First-principles data

compound; space group; theory; result
Ni4YSi; No. 65; r²SCAN; "heat capacity at 50 K and constant volume 28.2 J/(mol K); heat capacity at 100 K and constant volume 79.8 J/(mol K); heat capacity at 200 K and constant volume 123.6 J/(mol K); heat capacity at 298 K and constant volume 136.8 J/(mol K); heat capacity at 600 K and constant volume 146.4 J/(mol K); heat capacity at 1000 K and constant volume 148.2 J/(mol K)"
Mg5ScY6; No. 71; r²SCAN; "ΔE_hull 32 meV atom⁻¹; cohesive energy (E_coh) 3.17 eV atom⁻¹; electronic density of states at the Fermi level N(E_F) 1.11 per eV per atom; bare electronic specific heat coefficient γ 31.4 mJ/(mol K²); ρ 3.45 g/cc"
Fe2CaSiP; No. 107; r²SCAN; "ΔE_hull 97 meV atom⁻¹; cohesive energy (E_coh) 4.47 eV atom⁻¹; electronic density of states at the Fermi level N(E_F) 0.22 per eV per atom; bare electronic specific heat coefficient γ 2.55 mJ/(mol K²); ρ 4.56 g/cc"
GaMgSb; No. 62; r²SCAN; "ΔE_hull 184 meV atom⁻¹; cohesive energy (E_coh) 2.52 eV atom⁻¹; electronic density of states at the Fermi level N(E_F) 0.07 per eV per atom; bare electronic specific heat coefficient γ 0.51 mJ/(mol K²); ρ 4.87 g/cc; formation energy per atom including spin-orbit coupling -0.154 eV atom⁻¹"
TaNbInC; P-6m2; PBEsol+DMFT; Sommerfeld constant 3.980 mJ/(mol K²)
Fe3Mn2; No. 123; r²SCAN; "ΔE_hull 123 meV atom⁻¹; cohesive energy (E_coh) 3.97 eV atom⁻¹; electronic density of states at the Fermi level N(E_F) 0.52 per eV per atom; bare electronic specific heat coefficient γ 6.15 mJ/(mol K²); ρ 7.20 g/cc"
SrCa3Cu; Pm-3m; r²SCAN; "ΔE_hull 46 meV atom⁻¹; cohesive energy (E_coh) 2.40 eV atom⁻¹; electronic density of states at the Fermi level N(E_F) 0.56 per eV per atom; bare electronic specific heat coefficient γ 6.55 mJ/(mol K²); ρ 2.32 g/cc"
GaInAg2S4; No. 82; r²SCAN; "vibrational entropy at 50 K 54.4 J/(mol K); vibrational entropy at 100 K 119.2 J/(mol K); vibrational entropy at 200 K 219.2 J/(mol K); vibrational entropy at 298 K 289.6 J/(mol K); vibrational entropy at 600 K 422.4 J/(mol K); vibrational entropy at 1000 K 523.2 J/(mol K)"